Computed values

PET-OMat-S (machine-learned potential) gives Co3NiAl4 (Im-3m) an alloy formation enthalpy from the Pm-3m parent compounds NiAl and CoAl of 11.24 meV atom⁻¹.